| crystal | symmetry | functional | cell volume [Å³] | number of formula units Z |
|---|---|---|---|---|
| AgGaSe2O8 | C2/m | MACE-MPA-0 (machine-learned potential) | 362.1 | 2 |